We ran r²SCAN+rVV10 on Cs2AgNbSe4 [No. 70] and found that its D_calc is 4.75 g/cm³, its signed distance to the hull of all other phases (positive above) is 13 meV/atom and its E_coh per atom is 3.90 eV per atom.